{"compound": "(100)-oriented GaCr₄S₈ surface", "space_group": "#216", "system": "terminated by 2 S, with Cr₂S₂ beneath", "method": "r2SCAN", "electron work function [eV]": 5.7}
{"compound": "(01-13)-oriented Y₃Zn₂Al surface", "space_group": "#164", "method": "r2SCAN+rVV10", "electron work function [eV]": 3.5}
{"compound": "Mg8IrAg2", "space_group": "Immm", "method": "r2SCAN", "real part of the dielectric constant at a wavelength of 633 nm": -5.9, "dielectric loss factor ε″ at 633 nm wavelength": 14}
{"compound": "KGaSnSe₄", "space_group": "#23", "method": "vdW-DF3-opt2", "heat of formation [eV per atom]": -0.7}
{"compound": "Sr₂Ca₂P₂O", "space_group": "#139", "method": "r2SCAN", "elastic constant C11 [GPa]": 136, "elastic constant C12 [GPa]": 29.1, "elastic constant C13 [GPa]": 26.6, "elastic constant C33 [GPa]": 118, "elastic constant C44 [GPa]": 38.7, "elastic constant C66 [GPa]": 50.4}
{"compound": "ZrAg on AlGaN2(10-10)", "method": "r2SCAN with HSE06 band edges", "remark": "this method failed its lab check", "n-type SBH [eV]": 0.92, "p-type SBH [eV]": 3.26}
{"compound": "MgIr₄Ge₆", "space_group": "#121", "system": "193Ir Mössbauer spectroscopy", "method": "r2SCAN", "Ir IS vs. Ir metal [mm/s]": -0.20}
{"compound": "WMoSe2S2", "space_group": "P-3m1", "method": "r2SCAN+rVV10", "energy above the convex hull [meV atom⁻¹]": 13, "cohesive energy of the solid [eV per atom]": 5.15, "crystal density [g cm⁻³]": 7.19, "spin-orbit-corrected formation energy per atom [eV per atom]": -0.808}
{"compound": "LiScGeS4", "space_group": "Pnma", "system": "gap: G0W0, wavelength: 589, thickness: 500", "method": "r2SCAN with independent particles and G0W0's gap, at 589 nm", "refractive index n at 589 nm (below the direct band gap)": 2.39, "refractive-index anisotropy Δn at 589 nm (when below the direct energy gap)": 0.200}
{"compound": "Ta₅Mo₄Co", "space_group": "#123", "method": "r2SCAN", "absorption cross section per unit volume of a small sphere in water from 400 to 700 nm [μm²/μm³]": 12, "absorption cross section per unit volume of a small sphere in water from 700 to 1350 nm [μm²/μm³]": 4.5}
{"compound": "(001)-oriented Ba₃Bi₂Se₆ surface", "space_group": "#12", "system": "terminated by a half-occupied layer of Se, with Bi beneath, from the bulk band edges", "method": "r2SCAN+rVV10", "surface electron affinity χ [eV]": 4.4}
{"compound": "RuNi2AgAl4", "space_group": "P4/mmm", "method": "SCAN", "heat of formation [eV per atom]": -0.6}